Calculated properties

Ba9SnO10 (space group P21); DFT-PBEsol; G-modulus: 29 GPa; Young's modulus: 75 GPa
Sr2AlCrAsO3 (space group P4/nmm); DFT-r2SCAN; G-modulus: 63 GPa; Young's modulus: 156 GPa
MnNi6In (space group P4/mmm); DFT-r2SCAN; G-modulus: 83.2 GPa; Young's modulus: 216 GPa; Poisson's ratio ν: 0.30; crystal density: 9.09 g/cm³; K: 177 GPa; elastic anisotropy index Aᵁ: 1.1
La2FeZn2Ge4 (space group I4/mmm); DFT-r2SCAN; G-modulus: 42.4 GPa; Young's modulus: 108 GPa; Poisson's ratio ν: 0.27; crystal density: 7.00 g/cm³; K: 78.4 GPa; elastic anisotropy index Aᵁ: 0.08
LiMnP (space group Pbam); DFT-r2SCAN; G-modulus: 43 GPa; Young's modulus: 103 GPa
BaCuCrS3 (space group P21/m); DFT-r2SCAN; G-modulus: 35.5 GPa; Young's modulus: 89.6 GPa; Poisson's ratio ν: 0.26; crystal density: 4.71 g/cm³; K: 60.8 GPa; elastic anisotropy index Aᵁ: 1.3
Co3InN (space group Pm-3m); DFT-r2SCAN; G-modulus: 106 GPa; Young's modulus: 272 GPa
LaYNi4 (space group F-43m); DFT-r2SCAN; G-modulus: 40.2 GPa; Young's modulus: 108 GPa; Poisson's ratio ν: 0.35; crystal density: 8.17 g/cm³; K: 117 GPa; elastic anisotropy index Aᵁ: 0.21
Pt3TiO8 (space group P-1); r²SCAN+U; G-modulus: 46 GPa; Young's modulus: 120 GPa
Ag3Hf2F14 (space group P-1); DFT-r2SCAN; G-modulus: 21 GPa; Young's modulus: 52 GPa
Ba2AlSbSe5 (space group Cmc21); r²SCAN+rVV10; G-modulus: 20.3 GPa; Young's modulus: 52.3 GPa; Poisson's ratio ν: 0.29; crystal density: 5.17 g/cm³; K: 40.2 GPa; elastic anisotropy index Aᵁ: 0.61
Mn3Rh (space group I4/mmm); DFT-r2SCAN; G-modulus: 72.7 GPa; Young's modulus: 182 GPa; Poisson's ratio ν: 0.25; crystal density: 7.90 g/cm³; K: 121 GPa; elastic anisotropy index Aᵁ: 1.1
SrAu2GaGe (space group P4/nmm); DFT-r2SCAN; G-modulus: 29.4 GPa; Young's modulus: 78.6 GPa; Poisson's ratio ν: 0.34; crystal density: 9.73 g/cm³; K: 80.3 GPa; elastic anisotropy index Aᵁ: 0.56
RbAlP2 (space group P212121); DFT-r2SCAN; G-modulus: 19 GPa; Young's modulus: 47 GPa
Ag4ZnIn2 (space group C2/m); DFT-r2SCAN; G-modulus: 23.4 GPa; Young's modulus: 63.7 GPa; Poisson's ratio ν: 0.36; crystal density: 8.97 g/cm³; K: 77.0 GPa; elastic anisotropy index Aᵁ: 1.3
HfRuAl5 (space group P4/mmm); DFT-r2SCAN; G-modulus: 76.1 GPa; Young's modulus: 190 GPa; Poisson's ratio ν: 0.25; crystal density: 5.89 g/cm³; K: 124 GPa; elastic anisotropy index Aᵁ: 0.14
TbRh2Si2 (space group I4/mmm); DFT-r2SCAN; G-modulus: 97.2 GPa; Young's modulus: 244 GPa; Poisson's ratio ν: 0.25; crystal density: 8.59 g/cm³; K: 166 GPa; elastic anisotropy index Aᵁ: 0.23
La2W3Si4 (space group P21/c); DFT-r2SCAN; G-modulus: 82.6 GPa; Young's modulus: 209 GPa; Poisson's ratio ν: 0.26; crystal density: 9.61 g/cm³; K: 146 GPa; elastic anisotropy index Aᵁ: 0.16
Nd3Lu (space group Pm-3m); DFT-r2SCAN; G-modulus: 20 GPa; Young's modulus: 50 GPa
Na4OCl2 (space group I4/mmm); DFT-r2SCAN; G-modulus: 19 GPa; Young's modulus: 47 GPa
K2Ba2O3 (space group C2/m); DFT-r2SCAN; G-modulus: 16 GPa; Young's modulus: 42 GPa
Cu4ZnAl (space group C2/m); DFT-r2SCAN; G-modulus: 38 GPa; Young's modulus: 104 GPa
La5Cu4AuAl15 (space group I4mm); DFT-r2SCAN; G-modulus: 56.8 GPa; Young's modulus: 140 GPa; Poisson's ratio ν: 0.23; crystal density: 5.19 g/cm³; K: 86.9 GPa; elastic anisotropy index Aᵁ: 0.32
C5H6N3NaO7 (space group P21/m); r²SCAN+rVV10; G-modulus: 8.8 GPa; Young's modulus: 23.5 GPa; Poisson's ratio ν: 0.33; crystal density: 1.92 g/cm³; K: 16.1 GPa; elastic anisotropy index Aᵁ: 5.5
NiGe2 (space group Cmce); DFT-r2SCAN; G-modulus: 50.5 GPa; Young's modulus: 133 GPa; Poisson's ratio ν: 0.32; crystal density: 7.62 g/cm³; K: 124 GPa; elastic anisotropy index Aᵁ: 0.80
In3Se4 (space group P-43m); r²SCAN+rVV10; G-modulus: 3.1 GPa; Young's modulus: 9.0 GPa; Poisson's ratio ν: 0.45; crystal density: 5.15 g/cm³; K: 29.9 GPa; elastic anisotropy index Aᵁ: 1.2
Pb4Hf3TiO12 (space group Pc); DFT-r2SCAN; G-modulus: 58 GPa; Young's modulus: 146 GPa
Y3MgIr2 (space group P4/mmm); DFT-r2SCAN; G-modulus: 28.4 GPa; Young's modulus: 75.5 GPa; Poisson's ratio ν: 0.33; crystal density: 8.30 g/cm³; K: 68.9 GPa; elastic anisotropy index Aᵁ: 2.0
Ba2AuSe (space group Cmcm); r²SCAN+rVV10; G-modulus: 15.6 GPa; Young's modulus: 40.7 GPa; Poisson's ratio ν: 0.31; crystal density: 6.56 g/cm³; K: 34.3 GPa; elastic anisotropy index Aᵁ: 0.76
BaAu2In2 (space group Pnma); DFT-r2SCAN; G-modulus: 18.5 GPa; Young's modulus: 50.3 GPa; Poisson's ratio ν: 0.36; crystal density: 9.63 g/cm³; K: 59.2 GPa; elastic anisotropy index Aᵁ: 0.56
Ni2Rh3Ir2 (space group P-1); DFT-r2SCAN; G-modulus: 142 GPa; Young's modulus: 363 GPa; Poisson's ratio ν: 0.27; crystal density: 14.7 g/cm³; K: 266 GPa; elastic anisotropy index Aᵁ: 0.44
Sc5RuRh4 (space group P4/mmm); DFT-r2SCAN; G-modulus: 66.9 GPa; Young's modulus: 175 GPa; Poisson's ratio ν: 0.31; crystal density: 7.44 g/cm³; K: 151 GPa; elastic anisotropy index Aᵁ: 0.19